Compound  Symmetry  Theory  Result
Cs₂Se₂Br  C2/m  r2SCAN+rVV10  cell volume (20 atoms) 819.2 Å³; volume per atom 40.96 Å³
Nb₃Ta₂Zr  P4/mmm  PBEsol  cell volume 109.6 Å³; number of atoms in the cell 6; volume per atom 18.27 Å³
Zr₂BiKO₆  C2/m  MACE-MPA-0 (machine-learned potential)  cell volume (Z = 2) 378.5 Å³
In₄AgSr  Cmcm  r2SCAN  cell volume (Z = 4) 621.8 Å³